Calculated properties

Crystal  Space group  Functional  Result
sillenite Bi₁₂SiO₂₀  -  r2SCAN+D4  unit cell volume (66 atoms) 1029 Å³; volume per atom 15.59 Å³
Sr4As  Pm-3m  DFT (PBEsol)  unit cell volume 227.1 Å³; number of formula units Z 1; volume per atom 45.42 Å³
Sr₄CaFe₅O₁₅  #83  r2SCAN meta-GGA  volume of the unit cell (25 atoms) 276.8 Å³; volume per atom 11.07 Å³
Ca₅Ti₅Ge₂F₃₈  #2  r2SCAN+U  volume of the unit cell (Z = 1) 773.5 Å³
Sc₅SbP₄  #71  PET-OMAD-S (machine-learned potential)  unit cell volume 386.5 Å³; number of formula units Z 2
Sr3Ag  R-3c  DFT (PBEsol)  cell volume V (hexagonal axes) 1078 Å³; number of formula units Z 6; volume per atom 44.94 Å³
NiHf  #157  MACE-MPA-0 (machine-learned potential)  unit cell volume (18 atoms) 292.4 Å³; volume per atom 16.25 Å³
Hf₂SnSSe₅  #156  rVV10  volume of the conventional unit cell 232.2 Å³; number of atoms in the cell 9; volume per atom 25.80 Å³
Sr₃Ag₂Cd₂P₄  #164  PET-OMat-S (machine-learned potential)  cell volume (Z = 1) 264.7 Å³
HgBe₃Te₄  #186  r2SCAN meta-GGA  unit cell volume (Z = 2) 407.4 Å³
LuScAl4O8  C2/m  DFT (PBEsol)  unit cell volume (28 atoms) 305.9 Å³
MgCd₄S₄Se  #160  PET-OMat-S (machine-learned potential)  unit cell volume (hexagonal axes, 30 atoms) 787.8 Å³; volume per atom 26.26 Å³
B2 CsI  -  MACE-MPA-0 (a learned potential that was trained on PBE), at its own relaxed structure and not DFT's  cell volume 102.2 Å³; number of formula units Z 1; volume per atom 51.09 Å³
Ca₂PtAu  #11  r2SCAN+SOC  unit cell volume 190.8 Å³; number of atoms in the cell 8
IrSbTe  P213  DFT (PBEsol)  volume of the conventional unit cell (Z = 4) 262.5 Å³
Zr₆ZnSb₂  #189  DFT (PBEsol)  unit-cell volume 191.7 Å³; number of atoms in the cell 9; volume per atom 21.30 Å³